DFT results

GGA-PBEsol gives Fe2RhAu (space group C2/m) a conventional cell volume of 108.1 Å³ and a number of formula units Z of 2.
GGA-PBEsol predicts that Cd3ZnS3Se (space group P3m1, No. 156) has a conventional cell volume of 192.7 Å³ and a number of formula units Z of 1.
PBE+rVV10L predicts that NbAg (space group Pm-3m) has a conventional cell volume (2 atoms) of 35.73 Å³ and a volume per atom of 17.86 Å³.
r2SCAN+rVV10 gives Ni5SnS2 (space group I4/mmm, No. 139) a conventional cell volume of 228.2 Å³, a number of atoms in the cell of 16 and a volume per atom of 14.26 Å³.
r2SCAN+U predicts that BaCoP2O7 (space group P-1) has a conventional cell volume (22 atoms) of 288.6 Å³.
r²SCAN predicts that AlZr4N3 (space group P6_3/mmc, No. 194) has a conventional cell volume of 227.5 Å³ and a number of formula units Z of 2.
PET-OMat-S (machine-learned potential) gives Fe6CoNi (space group Amm2, No. 38) a conventional cell volume of 184.3 Å³ and a number of formula units Z of 2.
HSE gives Rb3LuCl6 (space group R-3, No. 148) a conventional cell volume (hexagonal axes, 30 atoms) of 1071 Å³.
r2SCAN+SOC gives NbTi2C3 (space group P-3m1, No. 164) a conventional cell volume (6 atoms) of 63.15 Å³.
r²SCAN gives NiPt5 (space group P4/mmm, No. 123) (remark: doubtful) a conventional cell volume (Z = 1) of 87.86 Å³.
GGA-PBE gives Ni3ZnSi (space group Pm-3m, No. 221) a conventional cell volume (Z = 1) of 73.65 Å³.
r²SCAN predicts that Co6H (space group C2/m, No. 12) has a conventional cell volume of 134.7 Å³, a number of formula units Z of 2 and a volume per atom of 9.620 Å³.
GGA-PBEsol gives L12 Pd3Sn (space group Pm-3m) a conventional cell volume (Z = 1) of 62.78 Å³.
r²SCAN predicts that Mo5N8 (space group P2/m, No. 10) has a conventional cell volume (Z = 2) of 265.7 Å³.
r²SCAN predicts that IrNi2Ag (space group R-3m, No. 166) has a conventional cell volume (hexagonal axes, Z = 3) of 158.1 Å³ and a volume per atom of 13.18 Å³.
r²SCAN predicts that TaRh2Ir8 (space group C2/m, No. 12) has a conventional cell volume (22 atoms) of 316.4 Å³.
r2SCAN+rVV10 predicts that Ta8Nb8PbSe7 (space group P4mm, No. 99) has a conventional cell volume of 458.4 Å³ and a number of atoms in the cell of 24.
PET-OMat-S (machine-learned potential) gives CdCoO3 (space group Pm-3m, No. 221) a conventional cell volume (Z = 1) of 54.44 Å³.
r²SCAN predicts that Ta3CoB4 (space group Pmmn, No. 59) has a conventional cell volume (16 atoms) of 165.9 Å³.
r²SCAN predicts that NaBaBi (space group P-62m, No. 189) has a conventional cell volume (Z = 3) of 334.8 Å³.
DFT-LDA gives In5SbAs4 (space group R3m) a conventional cell volume (hexagonal axes) of 864.6 Å³ and a number of formula units Z of 3.
OFR2 gives Ti3Si (space group Pm-3n, No. 223) a conventional cell volume of 122.2 Å³, a number of atoms in the cell of 8 and a volume per atom of 15.28 Å³.
r²SCAN predicts that Mg4Al (space group Immm, No. 71) has a conventional cell volume of 211.3 Å³ and a number of formula units Z of 2.
GGA-PBEsol predicts that Li2Al2SiS6 (space group Cc, No. 9) has a conventional cell volume (44 atoms) of 883.8 Å³.